Computed values

MgPb₂S₅Sn₂ in R3̄m was studied in DFT-PBEsol, where its unit cell volume (hexagonal axes, 30 atoms) equals 700.4 Å³ and its volume per atom equals 23.35 Å³. Within revPBE, CsGaF4 in I-4m2 is found to have a unit cell volume (12 atoms) of 285.4 Å³. Ag₂GaInTe₄ in I4̄ was studied in HSEsol, where its unit cell volume equals 499.7 Å³ and its number of formula units Z equals 2. Within optPBE-vdW, AsLaZn in P6₃/mmc is found to have a unit cell volume of 139.6 Å³ and a number of formula units Z of 2.